Simulation summary

[r2SCAN meta-GGA] Ti2Fe3 [#139]: E_f = -0.16 eV/atom